Computed values

tetragonal Ba$_{2}$MnTeO$_{6}$ in P4/mmm, P4/mmm chemical order, 67% hetero-pairs / SevenNet-l3i5 (machine-learned potential) / relative energy vs. Fm$\bar{3}$m ordering: 61.43 meV per atom
Ba2Ir2Ge2B in C2/m / r2SCAN / 11 component of the elastic stiffness tensor in Voigt notation: 145 GPa / 12 component of the elastic stiffness tensor in Voigt notation: 32.6 GPa / 13 component of the elastic stiffness tensor in Voigt notation: 30.8 GPa / 22 component of the elastic stiffness tensor in Voigt notation: 134 GPa / 23 component of the elastic stiffness tensor in Voigt notation: 42.0 GPa / 33 component of the elastic stiffness tensor in Voigt notation: 81.2 GPa
orthorhombic Sr$_{2}$TmNbO$_{6}$ in Imm2 / r2SCAN / E(VB) − E(VB−1): 0.00 eV
hexagonal ZrS$_{2}$ in P6$_{3}$mc / HSE06+D3(BJ) / theoretical lowest direct band-gap energy E$_{dir}$: 2.227 eV / shear modulus (VRH average): 27.85 GPa / E$_{VRH}$: 69.51 GPa / c$_{11}$: 150.4 GPa / c$_{12}$: 30.88 GPa / c$_{13}$: 13.80 GPa
trigonal BaLaPt$_{2}$Zn$_{2}$ in P$\bar{3}$m1 / r2SCAN / λ$_{dip}$ (reflectance): 460 nm / reflectivity at the bottom of the spectral dip: 37 %
orthorhombic BaSrRhH$_{5}$ in Imm2 / HSE06 (remark: doubtful) / hole eff. mass (directional harmonic avg.): 1.814 mₑ
trigonal Li$_{2}$Pd$_{3}$Ge in P$\bar{3}$m1 / r2SCAN / colour parameter L*: 79 / a* coordinate in CIELAB color space: 4 / b* value: 7 / colour coordinate C* (CIELAB): 8
C2H16N4O18P2U2 in P-1 / r²SCAN+rVV10 / U 5f electron count per atom (filled states): 2.6 / normalized first moment of the occupied U 5f projected density of states about the VBM: -1.36 eV / C 2p electron count per atom (filled states): 2.9 / normalized first moment of the occupied C 2p projected density of states about the VBM: -4.26 eV / P 3p electron count per atom (filled states): 1.4 / normalized first moment of the occupied P 3p projected density of states about the VBM: -4.98 eV
orthorhombic ordered AlAs$_{0.5}$Sb$_{0.5}$ in Pmn2$_{1}$, keeping the Ga$_{2}$AsSb lattice / HSE06 / theoretical lowest direct band-gap energy E$_{dir}$: 1.484 eV
monoclinic Cu$_{2}$Ge$_{2}$As$_{3}$P in C2 / r2SCAN / electric field gradient (EFG) V$_{zz}$ at copper nuclei: -2.07 ×10²¹ V/m² / Cu-site field-gradient asymmetry parameter: 0.36 / magnitude of e²qQ/h at the Cu site: 11.0 MHz / highest nuclear quadrupole resonance frequency of copper: 5.64 MHz / electric field gradient (EFG) V$_{zz}$ at germanium nuclei: -1.06 ×10²¹ V/m² / Ge-site field-gradient asymmetry parameter: 0.52
orthorhombic Sb$_{4}$O$_{4}$(SO$_{4}$)(OH)$_{2}$ in Pca2$_{1}$ / r2SCAN / formation energy per atom: -1.37 eV atom⁻¹
orthorhombic Rb$_{2}$Ni$_{3}$S$_{4}$ (110) in Fmmm, 10.0 Å thick film / r²SCAN+rVV10 / electron work function: 3.95 eV